{"compound": "monoclinic Mg₂ZnTe₃", "space_group": "Cc", "method": "DFT-r2SCAN", "bulk elastic modulus [GPa]": 41}
{"compound": "orthorhombic SnSiO₄", "space_group": "P222₁", "method": "MACE-MPA-0 (machine-learned potential)", "lowest q = 0 optical phonon frequency ν_opt (minus sign if imaginary) [cm⁻¹]": 21.20}
{"compound": "cubic Y₄Sb₃Te", "space_group": "Pm-3m", "method": "r2SCAN+rVV10", "reflectivity at 450 nm [%]": 36, "reflectivity at 550 nm [%]": 35, "reflectivity at 633 nm [%]": 33, "reflectivity at 650 nm [%]": 32}
{"compound": "monoclinic Ca₄CoNi₂C₅", "space_group": "C2/m", "method": "DFT-r2SCAN", "elastic modulus c11 [GPa]": 141, "elastic modulus c12 [GPa]": 31.1, "elastic modulus c13 [GPa]": 95.5, "elastic modulus c22 [GPa]": 174, "elastic modulus c23 [GPa]": 38.4, "elastic modulus c33 [GPa]": 116}
{"compound": "monoclinic Ba₂RhOF₆", "space_group": "Cc", "method": "DFT-r2SCAN", "mean on-site interatomic force constant (IFC) for Ba [N/m]": 99, "mean on-site interatomic force constant (IFC) for Rh [N/m]": 621, "mean on-site interatomic force constant (IFC) for O [N/m]": 227, "mean on-site interatomic force constant (IFC) for F [N/m]": 100}
{"compound": "LiNi2O4", "space_group": "Fd-3m", "method": "DFT-r2SCAN", "lowest intraband plasma frequency over all polarization directions [eV]": 1.97, "largest principal plasma frequency [eV]": 1.97, "ωp,a [eV]": 1.97, "plasma energy along the b direction [eV]": 1.97, "ωp,c [eV]": 1.97, "root-mean-square band velocity at EF [10⁵ m/s]": 1.68}
{"compound": "monoclinic Y₂IrCu", "space_group": "P2₁/m", "method": "DFT-r2SCAN", "imaginary part of the interband dielectric function at 0.5 eV": 58, "imaginary part of the interband dielectric function at 0.75 eV": 34, "imaginary part of the interband dielectric function at 1 eV": 32, "imaginary part of the interband dielectric function at 1.25 eV": 27, "imaginary part of the interband dielectric function at 1.5 eV": 21, "imaginary part of the interband dielectric function at 2 eV": 16}
{"compound": "orthorhombic ZnNiSiO₄", "space_group": "Cmcm", "method": "r2SCAN+U", "modulus of rigidity (G) [GPa]": 74.1, "modulus of elasticity [GPa]": 195, "Poisson's ratio": 0.31, "density ρ [g/cm3]": 5.05, "bulk modulus −V(∂P/∂V) [GPa]": 169, "universal anisotropic index": 0.84}
{"compound": "orthorhombic Sc₂Mo₃Ge₄", "space_group": "Pnma", "system": "(001) surface plane, terminated by a half-occupied layer of Mo over 2 Ge, Ge, Mo₂Ge, 2 Sc, 2 Sc, Mo₂Ge, Ge, 2 Ge, 2 Mo and 2 Ge", "method": "DFT-r2SCAN", "tensile surface stress τ averaged over in-plane directions [N/m]": 1.7}
{"compound": "W6GeSi", "space_group": "Pm-3", "method": "rev-vdW-DF2", "formation enthalpy [eV/atom]": 0.05}
{"compound": "tetragonal Sr₂Pd₄AuGa₃", "space_group": "P-4m2", "system": "neutral V_Sr, 30 atoms per supercell, pure elements as reference", "method": "MACE-MPA-0 (machine-learned potential)", "defect formation energy [eV]": 3.03}
{"compound": "Ba4Sn3O10", "space_group": "I4/mmm", "system": "K on Ba's site, site 4e at 0 0 0.3", "method": "DFT-HSE06", "remark": "further charges may be stable", "trap level Et − Ev (+/0) [eV]": 0.35, "trap depth Ec − Et (+/0) [eV]": 2.77, "trap level Et − Ev (0/−) [eV]": 0.45, "trap depth Ec − Et (0/−) [eV]": 2.68}
{"compound": "orthorhombic LaTaO₄", "system": "Hᵢ", "method": "DFT-HSE06", "remark": "The perfect crystal gains by a distortion that a defect or a carrier set off in another calculation, so it is probably unstable at 0 K, and these numbers are for the undistorted form", "trap level Et − Ev (+/−) [eV]": 3.91, "trap depth Ec − Et (+/−) [eV]": 1.06}
{"compound": "orthorhombic Fe₄PtPdNi₂", "space_group": "Cmmm", "system": "at 5 GPa", "method": "HSE03", "computed Eg [eV]": 0.00}
{"compound": "monoclinic Pb₂CdO₂I₂", "space_group": "C2/m", "method": "r2SCAN+rVV10", "computed Eg [eV]": 2.54}
{"compound": "hexagonal CaCu₂In₃", "space_group": "P6/mmm", "method": "DFT-r2SCAN", "imaginary part of the interband dielectric function at 3 eV": 11, "imaginary part of the interband dielectric function at 5 eV": 4.6}